Simulation summary

Ca4MgZnO6 (No. 12); MACE-MPA-0 (machine-learned potential); shear sound speed (polycrystalline) 4.003 km s⁻¹; elastic Debye temperature θ_D 570.1 K
La2ScIn3Te6 (No. 8); PET-OMat-S (machine-learned potential); shear sound speed (polycrystalline) 1.528 km s⁻¹; elastic Debye temperature θ_D 153.5 K
La3ScCo4Ge2Si2 (No. 107); MACE-MPA-0 (machine-learned potential) (remark: doubtful: it relaxed to a cell whose proportions differ from the given one's by over 8%); shear sound speed (polycrystalline) 2.286 km s⁻¹; elastic Debye temperature θ_D 282.9 K
Hf2Ti2CrN4 (No. 8); SevenNet-l3i5 (machine-learned potential); shear sound speed (polycrystalline) 3.301 km s⁻¹; elastic Debye temperature θ_D 487.4 K